First-principles data

| Formula | Symmetry | System | Method | Remark | Result | lab value |
|---|---|---|---|---|---|---|
| triclinic F5 O1 V2 | P1, No. 1 | - | r2SCAN+U | - | shear modulus of elasticity 42.6 GPa; modulus of elasticity 85.6 GPa; transverse contraction ratio 0.01; density 3.53 g/cc; bulk modulus B 22.6 GPa; universal anisotropy 3.4 | - |
| orthorhombic Ru3 Si1 | Pnma, No. 62 | - | r²SCAN | - | density 10.25 g/cc; energy above the lowest-energy combination of other phases 169 meV atom⁻¹; cohesive energy E_c 6.05 eV per atom; N(E_F) 0.94 per eV per atom | - |
| RuRh2Zn | Cmmm | - | HSE06 | - | formation enthalpy -0.09 eV per atom | - |
| Y2MgPd2 | P4/mbm | - | r²SCAN | - | CIELAB lightness L* 78; a* value 0.00; CIE b* 6; chroma C* 6 | - |
| cubic As1 Rh1 Ti1 | F4̄3m, No. 216 | ε = +2% along [111], all other strain components zero | r²SCAN | - | calculated smallest direct gap 1.841 eV | - |
| full-Heusler Co₂MnSi | - | - | r²SCAN | - | one-dimensional rms displacement of Co atoms at 298 K 0.057 Å; one-dimensional rms displacement of Mn atoms at 298 K 0.057 Å; one-dimensional rms displacement of Si atoms at 298 K 0.062 Å | - |
| Ni3Mn3Te2O16 | Cm | - | r2SCAN+U | - | stiffness coefficient c11 223 GPa; stiffness coefficient c12 70.1 GPa; stiffness coefficient c13 82.1 GPa; stiffness coefficient c22 249 GPa; stiffness coefficient c23 78.8 GPa; stiffness coefficient c33 230 GPa | - |
| orthorhombic Cr1 Nb5 | Cmmm, No. 65 | 15 GPa | r²SCAN | - | average DOS within approximately ±0.2 eV of the Fermi level 1.126 states/eV per atom | - |
| γ′-vanadia | Pnma, No. 62 | temperature: 300 | Boltzmann equation in the hybrid HSE06 | relaxed again to an a axis 10% longer than its try's | average lattice thermal conductivity at 300 K from the Boltzmann transport equation (HSE06) 1.49 W m-1 K-1; phonon thermal conductivity κ_ph at 300 K in the direction of poorest heat conduction, calculated with HSE06 0.91 W m-1 K-1; ratio of the largest to the smallest principal lattice thermal conductivity at 300 K calculated with the HSE06 hybrid functional 2.7; mean relative phonon linewidth at 300 K (HSE06) 7.1 %; coherence (tunnelling) conductivity normalised to total κ_L at 300 K (HSE06 + BTE) 41.90 % | V2O5 (Pmmn): thermal conductivity 4.4 W/(m K) (298 K) |
| monoclinic Cd1 Rb1 Se2 Tl1 | C2/m, No. 12 | - | r2SCAN+rVV10 | - | conduction-band density-of-states effective mass 1.6 m₀; N_C (300 K) 5.3e+19 cm⁻³; splitting between the lowest and second-lowest conduction bands 1.05 eV; effective mass (holes) 1.2 m₀; m*_DOS,h 1.6 m₀; hole effective density of states (Nv) at 300 K 5.2e+19 cm⁻³ | - |
| orthorhombic Na2 O6 Si2 Zn1 | Fdd2, No. 43 | calculated at 600 K | r²SCAN | - | 50% quantile of the κ_L-weighted phonon frequency distribution for a 100 nm grain size 62 1/cm; 90% quantile of the κ_L-weighted phonon frequency distribution for a 100 nm grain size 420 1/cm | - |
| rhombohedral La1 Na3 Se3 | R3̄, No. 148 | - | PET-OMAD-S (machine-learned potential) | without LO-TO splitting | ω_max(Γ) 204 1/cm | - |
| MgSc2Hf | P4/mmm | - | MACE-MPA-0 (machine-learned potential) | - | cell volume per atom 23.2 Å³ per atom | - |
| trigonal Cd1 S2 Te1 Zn2 | P3m1, No. 156 | - | SG4 | doubtful: it includes the strain energy of another functional's geometry | formation enthalpy -0.49 eV per atom | - |
| rhombohedral Ba3 Fe1 Se6 U1 | R3̄c, No. 167 | - | r2SCAN+rVV10 | - | E_hull 0.0 meV atom⁻¹; cohesive energy E_c 4.92 eV per atom; density 6.23 g/cc; E_form (SOC) -1.840 eV per atom | - |
| hexagonal P1 Rh1 Y1 | P6̄m2, No. 187 | - | r²SCAN | - | optical reflectivity R at 450 nm 47 %; optical reflectivity R at 550 nm 53 %; optical reflectivity R at 633 nm 59 %; optical reflectivity R at 650 nm 60 % | - |